First-principles data

DFT-PBEsol gives TiSi3O8 in C2 a unit-cell volume of 418.0 Å³ and a number of formula units Z of 2. DFT-r2SCAN predicts that Rb₂K₂ZrPo₄ in Pbcn has a unit-cell volume of 1710 Å³ and a number of atoms in the cell of 36. PET-OMat-S (machine-learned potential) gives cubic tantalum carbide a unit-cell volume of 89.77 Å³ and a number of formula units Z of 4. PET-MAD-S 1.6 (machine-learned potential) predicts that FrCsAgInCl6 in F-43m has a unit-cell volume of 1165 Å³ and a number of atoms in the cell of 40. DFT-PBE predicts that AgRhO₂ in R3̄m (remark: doubtful: it relaxed to a cell whose proportions differ from the given one's by over 8%) has a unit-cell volume (hexagonal axes, 12 atoms) of 154.7 Å³. DFT-r2SCAN gives K₂Au₂SeS in Pmc2₁ a unit-cell volume of 385.6 Å³, a number of formula units Z of 2 and a volume per atom of 32.13 Å³. DFT-PBEsol predicts that Ga₅SbAs₆ in P3m1 has a unit-cell volume (Z = 1) of 294.3 Å³ and a volume per atom of 24.53 Å³. DFT-HSE06 predicts that AgGaS₂ (silver gallium sulfide) in P3m1 has a unit-cell volume (Z = 1) of 75.90 Å³. DFT-r2SCAN gives Ta₂Ga₃Al₃ in P4̄m2 a unit-cell volume of 124.6 Å³ and a number of formula units Z of 1. DFT-r2SCAN gives Fe₄Pt₃Au in P4/mmm a unit-cell volume (8 atoms) of 113.2 Å³. DFT-PBE gives Ag₂CuIn in I4̄m2 a unit-cell volume (Z = 2) of 139.9 Å³ and a volume per atom of 17.48 Å³. vdW-DF3-opt2 predicts that HfNi₅Al₄ in P4/mmm has a unit-cell volume (Z = 1) of 125.8 Å³ and a volume per atom of 12.58 Å³. DFT-HSE06 gives HgInPSe in R3m a unit-cell volume (hexagonal axes, Z = 3) of 328.0 Å³ and a volume per atom of 27.34 Å³. DFT-HSE06 gives Na₃Tl₂Br₅ in C2/m a unit-cell volume (20 atoms) of 641.8 Å³. r²SCAN+U+rVV10 gives CsCrH₂F₆ in C2/c a unit-cell volume (40 atoms) of 548.4 Å³. DFT-r2SCAN predicts that MnGaB in Cmmm has a unit-cell volume of 140.0 Å³ and a number of atoms in the cell of 12. r²SCAN+rVV10 predicts that Ca₂ZnN₂ in I4/mmm has a unit-cell volume of 157.9 Å³ and a number of formula units Z of 2. DFT-PBE predicts that Pd₃Cu₃Sn₂ in R3̄m has a unit-cell volume (hexagonal axes, Z = 3) of 378.4 Å³. DFT-HSE06 predicts that CuHg₂BSe₄ in I4̄ has a unit-cell volume of 359.8 Å³ and a number of atoms in the cell of 16. DFT-PBEsol predicts that BaZn4Ge2Si in P4/mmm has a unit-cell volume (8 atoms) of 153.0 Å³. rigid-ion Morse (force field) gives SnGeSi₂O₈ in Pmmm a unit-cell volume of 113.6 Å³ and a number of formula units Z of 1. DFT-r2SCAN gives Pt₃InSn₅ in Imm2 a unit-cell volume of 403.0 Å³ and a number of atoms in the cell of 18. DFT-PBEsol predicts that V₂FeCo₅N₂ in Fmmm has a unit-cell volume (Z = 4) of 406.1 Å³. r²SCAN+U gives CaNiScO4 in Pnma a unit-cell volume (Z = 4) of 368.2 Å³.